DFT results

Q: What does r²SCAN give for Pb4Ho3LuO14 (space group R-3m)?
A: The binding energy of a hydrogen-like donor is 11.2 meV, the orbital radius of a hydrogen-like donor is 29.8 Å and the static permittivity that screens a point charge is 21.6.

Q: What does r²SCAN give for Zr3O3N2 (space group Cmcm, orthorhombic)?
A: The binding energy of a hydrogen-like donor is 79.8 meV, the orbital radius of a hydrogen-like donor is 4.7 Å and the static permittivity that screens a point charge is 18.5.